Calculated properties

formula & space group & case & theory & remark & result \\
\hline
CdGaSbSe & R3m & conduction-band electrons & HSE06 with spin–orbit coupling & - & absolute Seebeck coefficient S(T = 600 K) at doping level N = 1e+18 cm⁻³ -263 μV/K; absolute Seebeck coefficient S(T = 600 K) at doping level N = 1e+19 cm⁻³ -109 μV/K \\
Zn6Al & P4/nbm & - & r²SCAN & - & principal component of the electric field gradient at the aluminum site 1.10 ×10²¹ V/m²; asymmetry parameter of the electric field gradient at Al 0.00; modulus of the aluminum nuclear quadrupole coupling e²Qq/h 3.89 MHz; Al NQR frequency ν_NQR (highest line) 1.17 MHz \\
TiMnGa2 & P4/mmm & - & HSE06 & doubtful & average volume per atom 16 Å3/atom \\
MgZnTeSe & R3m & Zn vacancy (VZn), in the growth that favours it most & r²SCAN+rVV10 with HSE06 band edges & further charges may be stable & formation energy with the Fermi level at midgap 0.95 eV \\